Computed values

Formula	Space group	System	Functional	Remark	ΔH_f (E_F = E_VBM + E_g/2) [eV]
Zn4TeSe3	R3m, #160	tellurium-site vacancy, in the growth limit that most favours this defect	r2SCAN+rVV10 with HSE06 band edges	-	1.22
InBiBa2S5	Cmc21, #36	substitutional cobalt on the indium site, in the growth limit that most favours this defect	r2SCAN+rVV10 with HSE06 band edges	further charges may be stable	0.27
Ta2Li8O9	P-1, #2	substitutional magnesium on the lithium site, 2i, frac. coords. 0.29 0.63 0.05, growth conditions minimizing the defect's E_form	r2SCAN with HSE06 band edges	further charges may be stable	-1.20
ThSrRb2S4	P2/m, #10	substitutional fluorine on the sulfur site, Wyckoff position 2m at (0.26, 0, 0.7), chemical-potential limit giving the lowest defect formation energy	r2SCAN+rVV10 with HSE06 band edges	further charges may be stable	-0.63
Mg2SrAs2	P-3m1, #164	interstitial strontium, in the growth limit that most favours this defect	r2SCAN+rVV10 with HSE06 band edges	further charges may be stable	1.67
HfAs2O7 (hafnium pyroarsenate)	P21/c, #14	interstitial arsenic, in the growth limit that most favours this defect	r2SCAN with HSE06 band edges	further charges may be stable	2.84
InPS4	I-4	Mg on In's site, in the growth that favours it most	r2SCAN with HSE06 band edges	-	0.32
Al3InP4	P-43m, #215	phosphorus-on-aluminum antisite, in the growth limit that most favours this defect	r2SCAN with HSE06 band edges	-	1.78
ZrO2	Pca21	F on O's site, site 4a at 0.13 0.43 0.36, in the growth that favours it most	r2SCAN with HSE06 band edges	further charges may be stable	-1.55
In3AsSe6	P-1, #2	indium-site vacancy, 2i, frac. coords. 0.24 0.68 0.28, growth conditions minimizing the defect's E_form	r2SCAN+rVV10 with HSE06 band edges	further charges may be stable	0.41
Be2Ge2AsP3	C2	C on P's site, site 2b at 0 0.78 0.5, in the growth that favours it most	r2SCAN with HSE06 band edges	-	1.78
Cd4Te3Se	P-43m	N on Se's site, in the growth that favours it most	r2SCAN+rVV10 with HSE06 band edges	-	2.84
tetragonal silicon disulfide	-	substitutional titanium on the silicon site, in the growth limit that most favours this defect	r2SCAN with HSE06 band edges	-	1.01
Cu6BaGe2S8	Pbcm, #57	substitutional gadolinium on the copper site, 8e site at (0.44, 0.59, 0.55), most favorable growth conditions for the defect	r2SCAN with HSE06 band edges	further charges may be stable	2.30
GeNb2O6	Cc, #9	substitutional erbium on the germanium site, in the growth limit that most favours this defect	r2SCAN with HSE06 band edges	further charges may be stable	0.56
alpha-BaZn2As2	Pnma	C on As's site, site 4c at 0.35 0.25 0.04, in the growth that favours it most	r2SCAN with HSE06 band edges	-	2.25
Ca2Pb	Pnma	Sn on Pb's site, in the growth that favours it most	r2SCAN with HSE06 band edges	-	0.01
MgZnSe2	Pna21	interstitial Se, in the growth that favours it most	r2SCAN+rVV10 with HSE06 band edges	-	1.72
Bi2PdRuHf2	I-42d, #122	substitutional antimony on the bismuth site, in the growth limit that most favours this defect	r2SCAN with HSE06 band edges	-	-0.08
stannite-type CZTSe	-	substitutional magnesium on the copper site, in the growth limit that most favours this defect	r2SCAN with HSE06 band edges	-	0.35
MgCu2SiTe3S	Cm, #8	tellurium-on-sulfur antisite, in the growth limit that most favours this defect	r2SCAN+rVV10 with HSE06 band edges	Its formation energy is below zero at every Fermi level, so either the crystal takes up this defect in bulk, or a competing phase that would limit it isn't listed	-0.33
Nd(SO4)(OH) (neodymium hydroxysulfate)	P21/c, #14	hydrogen-site vacancy, in the growth limit that most favours this defect	r2SCAN with HSE06 band edges	-	0.24
In2S3 (indium sulfide)	R-3c, #167	substitutional oxygen on the sulfur site, in the growth limit that most favours this defect	r2SCAN with HSE06 band edges	further charges may be stable	0.90
Tm4O7BCl	P21/c, #14	substitutional europium on the thulium site, 4e site at (0.32, 0.61, 0.78), most favorable growth conditions for the defect	r2SCAN with HSE06 band edges	-	0.13